{"compound": "Zn7Al6", "space_group": "R-3m", "method": "r2SCAN", "absorption cross section per particle volume (C_abs/V) for a small sphere immersed in water, 400 to 700 nm [μm²/μm³]": 2.8, "absorption cross section per particle volume (C_abs/V) for a small sphere immersed in water, 700 to 1350 nm [μm²/μm³]": 0.79}
{"compound": "La₄PtAu₃", "space_group": "Pmm2, #25", "method": "r2SCAN", "absorption cross section per particle volume (C_abs/V) for a small sphere immersed in water, 400 to 700 nm [μm²/μm³]": 27, "absorption cross section per particle volume (C_abs/V) for a small sphere immersed in water, 700 to 1350 nm [μm²/μm³]": 6.4}
{"compound": "Mo5Mn", "space_group": "Cmmm", "method": "r2SCAN", "absorption cross section per particle volume (C_abs/V) for a small sphere immersed in water, 400 to 700 nm [μm²/μm³]": 9.8, "absorption cross section per particle volume (C_abs/V) for a small sphere immersed in water, 700 to 1350 nm [μm²/μm³]": 3.0}
{"compound": "ScRuAl₄", "space_group": "Pmma, #51", "method": "r2SCAN", "absorption cross section per particle volume (C_abs/V) for a small sphere immersed in water, 400 to 700 nm [μm²/μm³]": 14, "absorption cross section per particle volume (C_abs/V) for a small sphere immersed in water, 700 to 1350 nm [μm²/μm³]": 4.1}
{"compound": "Mg2Al3B10", "space_group": "P6/mmm", "method": "r2SCAN", "absorption cross section per particle volume (C_abs/V) for a small sphere immersed in water, 400 to 700 nm [μm²/μm³]": 31, "absorption cross section per particle volume (C_abs/V) for a small sphere immersed in water, 700 to 1350 nm [μm²/μm³]": 9.7}
{"compound": "Ta₄WRh", "space_group": "P4/mmm, #123", "method": "r2SCAN", "absorption cross section per particle volume (C_abs/V) for a small sphere immersed in water, 400 to 700 nm [μm²/μm³]": 13, "absorption cross section per particle volume (C_abs/V) for a small sphere immersed in water, 700 to 1350 nm [μm²/μm³]": 3.7}
{"compound": "Hf2TaVGe2", "space_group": "Immm", "method": "r2SCAN", "absorption cross section per particle volume (C_abs/V) for a small sphere immersed in water, 400 to 700 nm [μm²/μm³]": 14, "absorption cross section per particle volume (C_abs/V) for a small sphere immersed in water, 700 to 1350 nm [μm²/μm³]": 4.9}
{"compound": "SrMgAu₂", "space_group": "R3̄m, #166", "method": "r2SCAN", "absorption cross section per particle volume (C_abs/V) for a small sphere immersed in water, 400 to 700 nm [μm²/μm³]": 32, "absorption cross section per particle volume (C_abs/V) for a small sphere immersed in water, 700 to 1350 nm [μm²/μm³]": 5.9}
{"compound": "Cr3Si-type trimolybdenum silicide", "method": "r2SCAN", "absorption cross section per particle volume (C_abs/V) for a small sphere immersed in water, 400 to 700 nm [μm²/μm³]": 8.6, "absorption cross section per particle volume (C_abs/V) for a small sphere immersed in water, 700 to 1350 nm [μm²/μm³]": 4.3}
{"compound": "Hf4GaBi", "space_group": "I422", "method": "r2SCAN", "absorption cross section per particle volume (C_abs/V) for a small sphere immersed in water, 400 to 700 nm [μm²/μm³]": 13, "absorption cross section per particle volume (C_abs/V) for a small sphere immersed in water, 700 to 1350 nm [μm²/μm³]": 5.4}
{"compound": "TaNiZn", "space_group": "P-62m", "method": "r2SCAN", "absorption cross section per particle volume (C_abs/V) for a small sphere immersed in water, 400 to 700 nm [μm²/μm³]": 10, "absorption cross section per particle volume (C_abs/V) for a small sphere immersed in water, 700 to 1350 nm [μm²/μm³]": 4.2}
{"compound": "CaAg₄Al", "space_group": "Cmmm, #65", "method": "r2SCAN", "absorption cross section per particle volume (C_abs/V) for a small sphere immersed in water, 400 to 700 nm [μm²/μm³]": 41, "absorption cross section per particle volume (C_abs/V) for a small sphere immersed in water, 700 to 1350 nm [μm²/μm³]": 3.1}